Q: What does r²SCAN+U+rVV10 give for In2TiF8 (C2/m)?
A: The mean atoms-in-molecules (AIM) basin volume for In is 16.0 Å³, the mean atoms-in-molecules (AIM) basin volume for Ti is 6.5 Å³ and the mean atoms-in-molecules (AIM) basin volume for F is 15.2 Å³.

Q: What does r²SCAN+rVV10 with HSE06 band edges give for R-3c IrF3(11-20) on P-3m1 Mg3Sb2(10-11)?
A: The band offset VBM(IrF3) − VBM(Mg3Sb2) is -1.75 eV and the band offset CBM(IrF3) − CBM(Mg3Sb2) is 0.96 eV.

Q: What does r2SCAN give for SnTa3Se6 (P63/mcm)?
A: The interband imaginary permittivity ε″ at 3 eV is 12 and the interband imaginary permittivity ε″ at 5 eV is 13.

Q: What does r²SCAN+rVV10 give for CsAlSi (P4/nmm)?
A: The width of the hyperbolic region is 0.28 eV and the mean imaginary part of the interband dielectric function from 800 to 2500 nm is 3.9.

Q: What does r²SCAN+rVV10 give for Sr2Bi2Se5 (Pnma)?
A: The ρ is 6.21 g cm⁻³, the formation energy with respect to competing phases is 35 meV per atom and the cohesive energy (E_coh) is 3.77 eV/atom.

Task: estimate the r2SCAN result for CaAg9Sn2 (R-3m).
Answer: N(E_F) 0.34 per eV per atom

Q: What does r2SCAN give for Ca2SnO4 (P42/ncm)?
A: The number of electrons in occupied 5s states per Sn atom is 0.6, the DOS-weighted average of E − E_VBM over occupied Sn 5s states is -6.30 eV, the number of electrons in occupied 5p states per Sn atom is 0.9, the DOS-weighted average of E − E_VBM over occupied Sn 5p states is -3.37 eV, the number of electrons in occupied 2p states per O atom is 5.2 and the DOS-weighted average of E − E_VBM over occupied O 2p states is -1.45 eV.

Task: estimate the r2SCAN result for Hf3GeAs2 (Immm).
Answer: elastic tensor component C11 221 GPa, elastic tensor component C12 38.4 GPa, elastic tensor component C13 128 GPa, elastic tensor component C22 320 GPa, elastic tensor component C23 39.8 GPa and elastic tensor component C33 219 GPa